Calculated properties

TiO(SO4) (space group C2/c) by r2SCAN → distance to the next valence band 0.00 eV
trigonal TlScGeBr6 (space group P312) by r²SCAN+rVV10 → distance to the next valence band 0.92 eV
orthorhombic In2HfO5 (space group Pnma) by r2SCAN → distance to the next valence band 0.00 eV
triclinic HgAuF5 (space group P-1) by r²SCAN+rVV10 → distance to the next valence band 0.49 eV